Calculated properties

CaMgCu₄ in No. 216, (210) face by DFT (r2SCAN) => surface energy σ 1.20 J m⁻²
Th2C3 in I-43d, (310) surface by DFT (r2SCAN) => surface energy σ 1.40 J m⁻²
IrRhNi₂Al₄ in No. 123, (110) face, 4.1 Å film by DFT (r2SCAN) => surface energy σ 1.96 J m⁻²
Nd11Ni4In9 in Cmmm, (230) surface, no spin by DFT (r2SCAN) => surface energy σ 1.04 J m⁻²
ScZr2NbFe8 in P-4m2, (101) surface by r2SCAN+rVV10 => surface energy σ 2.72 J m⁻²
Zr₃Ta₈C₇ in No. 12, (40-3) face by DFT (r2SCAN) => surface energy σ 2.16 J m⁻²
Pt2AuAl in P4/mmm, (103) surface by DFT (r2SCAN) => surface energy σ 1.44 J m⁻²
β-Li₃TaO₄ in No. 15, (001) face, Li₃TaO₄-terminated, with Li₃TaO₄ beneath by DFT (r2SCAN) => surface energy σ 0.98 J m⁻²